First-principles data

PtPdCu₃ [Imm2, orthorhombic]; DFT-r2SCAN; DOS within ~0.2 eV of E_F 0.467 states/eV per atom
UCuBi₂ [P4/nmm, tetragonal]; DFT-PBEsol (remark: not the ground state); DOS within ~0.2 eV of E_F 2.154 states/eV per atom; spin polarization near E_F 85.84 %; VRH shear modulus G 31.58 GPa; polycrystalline Young's modulus (Hill) 83.84 GPa; C11 111.8 GPa; C12 86.28 GPa
(100) Ce₂Pd₂Pb surface [P4/mbm, tetragonal], 3.9 Å slab; DFT-PBEsol; DOS within ~0.2 eV of E_F 5.080 states/eV per atom
half-Heusler CuMgBi, at 3 GPa; DFT-HSE06; DOS within ~0.2 eV of E_F 0.133 states/eV per atom
Pd₄AuSn [C2/m, monoclinic], -1.5% uniaxial deformation along [001]; DFT-HSE06; DOS within ~0.2 eV of E_F 0.299 states/eV per atom; strain energy 1.022 meV per atom; uniaxial tensile stress (negative in compression) -1.500 GPa
TaNiAl [Imma], on the lattice of TaAgAl; DFT-HSE06; DOS within ~0.2 eV of E_F 0.696 states/eV per atom
Sc₄BiS₃ [I4/mmm, tetragonal], +1% uniaxial deformation along [110]; DFT (LDA); DOS within ~0.2 eV of E_F 0.500 states/eV per atom
tin monophosphide (SnP) [R3m, rhombohedral]; r²SCAN-L; DOS within ~0.2 eV of E_F 0.038 states/eV per atom
Y₅AgIn₄ [P4/mmm, tetragonal]; TPSS; DOS within ~0.2 eV of E_F 0.731 states/eV per atom
MnCo2Al [Fm-3m], +0.75% biaxial strain in the (001) plane; DFT-r2SCAN; DOS within ~0.2 eV of E_F 0.708 states/eV per atom; average Fermi velocity 2.363 10⁵ m/s; spin polarization near E_F -12.91 %; max. atomic spin moment m_s 3.129 μB
ScGeSe₃ [Cmc2₁, orthorhombic], +0.5% biaxial strain parallel to (010); DFT (LDA); DOS within ~0.2 eV of E_F 0.285 states/eV per atom
Sc₂NiGa [P4/mmm, tetragonal]; MS-B86bl; DOS within ~0.2 eV of E_F 0.576 states/eV per atom; average Fermi velocity 4.082 10⁵ m/s